Simulation summary

At the r2SCAN with the coupling to phonons level, Zr₂TaC₃ (C2/m, No. 12) shows an electronic heat capacity coefficient γel (r2SCAN functional) of 4.74 mJ/(mol K²).

At the r2SCAN level, Sr2PdAu4Sn3 (P-4m2) shows an interband contribution to ε2 at 0.5 eV of 62, an interband contribution to ε2 at 0.75 eV of 36, an interband contribution to ε2 at 1 eV of 24, an interband contribution to ε2 at 1.25 eV of 16, an interband contribution to ε2 at 1.5 eV of 16 and an interband contribution to ε2 at 2 eV of 16.

At the r2SCAN level, Rb₆Si₁₀O₂₃ (Amm2, No. 38) shows a DOS effective mass md* of the conduction band of 0.47 mₑ, a 300 K effective density of conduction-band states NC of 8.1e+18 per cm³, an energy of the next conduction band above the lowest one of 2.16 eV, an effective mass (holes) of 12 mₑ, a DOS effective mass m*_DOS (holes) of 14 mₑ and a valence band effective density of states Nv at 300 K of 1.3e+21 per cm³.

At the r2SCAN+U level, MgZnMnF₆ (P3̄1c, No. 163) shows a convex hull distance ΔE_hull of 19 meV/atom and a volumetric mass density of 4.07 g/cm^3.

According to r2SCAN, NaCu₉ (P4/nmm, No. 129) has a volumetric mass density of 7.02 g/cm^3, an energy relative to competing phases of 65 meV/atom, an atomisation energy per atom of 3.55 eV atom⁻¹ and a D(EF) of 0.32 per eV per atom.

At the PBEsol level, NbCo2Cu (Fm-3m) (-0.75% biaxial strain in the (001) plane) (remark: without LO-TO splitting) shows a highest-frequency Γ mode without LO–TO splitting of 254 cm⁻¹.

According to r2SCAN, GdYCu₄ (Imm2, No. 44) has a V/N of 17.8 Å³ per atom.

According to r2SCAN, NaTlS₂ (R3̄m, No. 166) (absolute temperature 300 K) has a frequency below which phonons contribute 50% of κL in 100 nm grains of 63 cm⁻¹ and a frequency below which phonons contribute 90% of κL in 100 nm grains of 166 cm⁻¹.

At the r2SCAN with HSE06 band edges level, Cl_O in In₃GaO₆ (Ia3̄, No. 206) (remark: further charges may be stable) shows a (+/0) thermodynamic transition level above the valence band edge of 2.72 eV and a (+/0) thermodynamic transition level below the conduction band edge of 0.02 eV.

At the r2SCAN level, brenkite (Ca₂(CO₃)F₂) shows a mean vibrational wavenumber of the Ca sublattice of 213 cm⁻¹, a mean vibrational wavenumber of the C sublattice of 1018 cm⁻¹, a mean vibrational wavenumber of the O sublattice of 504 cm⁻¹ and a mean vibrational wavenumber of the F sublattice of 264 cm⁻¹.

According to r2SCAN + spin-orbit coupling, valence-band holes in Mg₄GeSi (P4/mmm, No. 123) (remark: The undoped crystal's own electrons and holes change the coefficient by 10 μV/K or more up to 10¹⁹ per cm³ at 600 K and up to 10²⁰ at 900 K, and the second set's often at heavier doping and lower temperature too. Those values hang on the gap, and on giving electrons and holes the same relaxation time. r2SCAN usually makes a gap too narrow. HSE06 gives these bands a gap of 0.39 eV) has a peak τ-scaled power factor σS²/τ at 300 K of 19 ×10¹⁰ W/(m K² s), a peak τ-scaled power factor σS²/τ at 600 K of 52 ×10¹⁰ W/(m K² s) and a peak τ-scaled power factor σS²/τ at 900 K of 92 ×10¹⁰ W/(m K² s).

At the PET-OMat-S (machine-learned potential) level, NbRh (P4/mmm, No. 123) shows an arithmetic mean of the Voigt and Reuss shear moduli of 68.22 GPa, a Young's modulus (Voigt–Reuss–Hill average) of 184.6 GPa, an elastic constant C11 of 328.3 GPa, an elastic constant C12 of 114.5 GPa, an elastic constant C13 of 169.7 GPa and an elastic constant C33 of 321.4 GPa.

According to r2SCAN, MgGaAlSiN₄ (I4̄, No. 82) has a V/N of 10.7 Å³ per atom.

At the r2SCAN level, W_Zn in stannite Cu₂ZnGeS₄ (1 out of 4) shows an energy of substitution of 3.18 eV.

At the HSE06+D3 level, C₆H₁₄O₅ (C2, No. 5) (under 3 GPa pressure) shows a conduction-band effective mass of 2.94 mₑ.

According to r2SCAN with HSE06 band edges, Vac_Ta in Ta₉VO₂₅ (I4̄, No. 82) (8g site at (0.12, 0.68, 1.0), under growth conditions most favorable to the defect) (remark: further charges may be stable) has a defect formation energy ΔHD,q (q = -3, EF = EV) of 13.15 eV and a defect formation energy ΔHD,q (q = -5, EF = EV) of 17.10 eV.